{"formula": "CaNNi", "sg": "P4_2/mmc, tetragonal", "xc": "r²SCAN", "conventional cell volume [Å³]": 87.54, "number of formula units Z": 2}
{"formula": "S7TeZr4", "sg": "R3m, rhombohedral", "xc": "GGA-PBEsol", "volume of the conventional unit cell (hexagonal axes) [Å³]": 848.1, "number of formula units Z": 3, "volume per atom [Å³]": 23.56}
{"formula": "NiS6Sn3", "sg": "C2/m, monoclinic", "xc": "r²SCAN", "unit-cell volume (Z = 2) [Å³]": 453.2}
{"formula": "HgO4S", "sg": "Pmn2_1, orthorhombic", "xc": "GGA-PBE", "remark": "doubtful", "cell volume [Å³]": 167.7, "number of formula units Z": 2}